compound & space group & method & result \\
\hline
hexagonal LiHg₃ & P6₃/mmc & r²SCAN & photon-energy span of the hyperbolic band 0.00 eV; CIELAB L* 90; planar-surface α_s 25 %; LSPR quality factor −ε′/ε″ (λ = 555 nm) 1.18; optical reflectance for 555 nm light 77 %; luminous transmittance in daylight (10 nm film) 17 % \\
tetragonal Li₂SnBi & P4/mmm & r2SCAN+rVV10 & photon-energy span of the hyperbolic band 0.98 eV; chroma C* 13; CIELAB L* 90; a* 7; colour coordinate b* 12; minimum plasma energy over polarizations 6.21 eV \\
tetragonal LuPd₂Si₂ & I4/mmm & r²SCAN & photon-energy span of the hyperbolic band 0.00 eV; chroma C* 11; CIELAB L* 78; a* 3; colour coordinate b* 10; minimum plasma energy over polarizations 4.78 eV \\
SrBe2Ge2 & P4/nmm & r²SCAN & photon-energy span of the hyperbolic band 0.47 eV; chroma C* 5; CIELAB L* 69; a* 4; colour coordinate b* -3; minimum plasma energy over polarizations 1.57 eV \\